DFT results

formula & symmetry & method & result \\
\hline
SnFeSc$_{2}$Si & C2/m, monoclinic & r²SCAN & hull distance 54 meV per atom; crystal binding energy relative to isolated atoms 4.73 eV/atom; density of states at the Fermi level 0.48 per eV per atom; γ$_{band}$ 5.60 mJ/(mol K²); ρ 5.22 g/cm3; formation energy with SOC -0.603 eV/atom \\
LuNi & I41/amd & r²SCAN, harmonic, at constant volume & lattice specific heat at 298 K in the harmonic approximation (r2SCAN) 48.4 J/(mol K) \\
Ba3ZnGa4 & Pmmn & r²SCAN & hull distance 36 meV per atom; crystal binding energy relative to isolated atoms 2.83 eV/atom; density of states at the Fermi level 0.37 per eV per atom; γ$_{band}$ 6.96 mJ/(mol K²); ρ 5.24 g/cm3 \\
Pd$_{3}$Ta & P6$_{3}$/mmc, hexagonal & PBEsol+DMFT & electronic specific heat coefficient 5.052 mJ/(mol K²) \\